Calculated properties

1. K2LiCrF6 in P4/mmm: r2SCAN+U heat of formation -3.07 eV atom⁻¹
2. SrPb2NiO6 in R3: r2SCAN+U heat of formation -1.53 eV atom⁻¹
3. MgTiOsSn in F-43m: DFT-r2SCAN heat of formation -0.25 eV atom⁻¹
4. BaPb3S4 in Pm-3m: r2SCAN+rVV10 heat of formation -1.10 eV atom⁻¹
5. Cs2PbSe3 in Cmce: DFT-r2SCAN heat of formation -0.92 eV atom⁻¹
6. MnNiBe in P6_3/mmc: DFT-r2SCAN heat of formation -0.21 eV atom⁻¹
7. LaMgSb in I4/mmm: DFT-r2SCAN heat of formation -0.95 eV atom⁻¹
8. La3O2NSe in R3m: DFT-r2SCAN heat of formation -2.83 eV atom⁻¹
9. MgZrPt2 in P4/mmm: DFT-r2SCAN heat of formation -0.98 eV atom⁻¹
10. Li2PdPt in R-3m: optB86b-vdW heat of formation -0.50 eV atom⁻¹
11. ordered InOI0.5Cl0.5 in Pmm2: r2SCAN+rVV10 heat of formation -1.49 eV atom⁻¹
12. lithium triniobate in P-62m: DFT-HSE06 heat of formation -2.64 eV atom⁻¹